Computed values

Q: What does r2SCAN+U give for Sr3FeGe2O9 in P-3m1 (remark: has imaginary modes)?
A: The maximum imaginary frequency in the phonon spectrum (given as negative) is -51 1/cm.

Task: estimate the r2SCAN result for FeThH6 in R-3m (remark: has imaginary modes).
Answer: maximum imaginary frequency in the phonon spectrum (given as negative) -81 1/cm and phonon cutoff frequency 1961 1/cm

Q: What does r2SCAN+U give for CaFe3C4O12 in R3 (remark: has imaginary modes)?
A: The maximum imaginary frequency in the phonon spectrum (given as negative) is -197 1/cm, the phonon cutoff frequency is 1588 1/cm and the maximum ωLO(Γ) is 1582 1/cm.

Q: What does r2SCAN give for Bi2(SO4)3 in R-3c (remark: has imaginary modes)?
A: The maximum imaginary frequency in the phonon spectrum (given as negative) is -46 1/cm, the phonon cutoff frequency is 1247 1/cm and the maximum ωLO(Γ) is 1247 1/cm.

Task: estimate the r2SCAN+U result for NbCoBaO5 in C2/c (remark: has imaginary modes).
Answer: maximum imaginary frequency in the phonon spectrum (given as negative) -157 1/cm and phonon cutoff frequency 860 1/cm

Q: What does r2SCAN give for CrSiAsO in P4/nmm (remark: has imaginary modes)?
A: The maximum imaginary frequency in the phonon spectrum (given as negative) is -46 1/cm and the phonon cutoff frequency is 594 1/cm.

Task: estimate the r2SCAN+rVV10 result for Sr4GeS5 in I4 (remark: has imaginary modes).
Answer: maximum imaginary frequency in the phonon spectrum (given as negative) -44 1/cm, phonon cutoff frequency 319 1/cm and maximum ωLO(Γ) 319 1/cm

Task: estimate the r2SCAN result for GaScF6 in Fm-3m (remark: has imaginary modes).
Answer: maximum imaginary frequency in the phonon spectrum (given as negative) -42 1/cm, phonon cutoff frequency 694 1/cm and maximum ωLO(Γ) 684 1/cm

Task: estimate the r2SCAN+U result for CoBa2F6 in I4/mmm (remark: has imaginary modes).
Answer: maximum imaginary frequency in the phonon spectrum (given as negative) -83 1/cm, phonon cutoff frequency 511 1/cm and maximum ωLO(Γ) 509 1/cm